First-principles data

crystalline MoTaN2 on amorphous Al2O3; r2SCAN with HSE06 band edges (remark: a learned potential made the glass; doubtful); hole barrier 3.032 eV
single-layer PbI2 in contact with Ta(100); r2SCAN+rVV10 with HSE06 band edges (remark: the sheet didn't stay whole; this method failed a lab check: a barrier's change between two contacts, against spectra); hole barrier 1.28 eV
amorphous Y0.6Al0.4O1.09N0.27 in contact with GaN; r2SCAN with hybrid band edges (remark: a learned potential made the glass); hole barrier 0.235 eV
Ti2AlC/In2AsP(001) Schottky contact; r2SCAN with HSE06 band edges (remark: this method failed a lab check: a barrier's change between two contacts on one III–V crystal; this method failed a lab check: a barrier's change between two nitrides or other such compounds on Si or Ge); hole barrier 0.97 eV
largely disordered AlPb electrode on amorphous ZrO2, with 2 O/nm² at the interface; r2SCAN with HSE06 band edges (remark: a learned potential made the glass; doubtful); hole barrier 4.085 eV
Cr3Mn electrode on amorphous SiO2; r2SCAN with HSE06 band edges (remark: a learned potential made the glass; doubtful); hole barrier 5.30 eV
PtSn/Cd2SeTe(001) Schottky contact; r2SCAN with HSE06 band edges (remark: this method failed its lab check); hole barrier 1.08 eV
Rh3Al on amorphous HfO2; r2SCAN with HSE06 band edges (remark: a learned potential made the glass; doubtful); hole barrier 3.35 eV
amorphous Al0.6Ta0.4O1.9 in contact with GaN; r2SCAN with hybrid band edges (remark: a learned potential made the glass); hole barrier 1.27 eV
amorphous Al2O3 in contact with 4H-SiC; r2SCAN with hybrid band edges (remark: a learned potential made the glass); hole barrier 3.41 eV
amorphous Ca0.8Al0.2O1.1 in contact with GaN; r2SCAN with hybrid band edges (remark: a learned potential made the glass); hole barrier 0.921 eV
amorphous Ga0.9Lu0.1O1.09N0.27 on GaN; r2SCAN with hybrid band edges (remark: a learned potential made the glass); hole barrier 0.38 eV
single-layer BiOCl in contact with Cu3Au(111); r2SCAN+rVV10 with HSE06 band edges (remark: this method failed a lab check: a barrier's change between two contacts, against spectra); hole barrier 3.70 eV
Ba3Lu electrode on amorphous Al2O3; r2SCAN with HSE06 band edges (remark: a learned potential made the glass; doubtful); hole barrier 5.097 eV
crystalline Ni3Mo electrode on amorphous ZrO2, with 4.5 O/nm² at the interface; r2SCAN with HSE06 band edges (remark: a learned potential made the glass; doubtful); hole barrier 3.33 eV
crystalline Ni3Ru electrode on amorphous HfO2; r2SCAN with HSE06 band edges (remark: a learned potential made the glass; doubtful); hole barrier 3.558 eV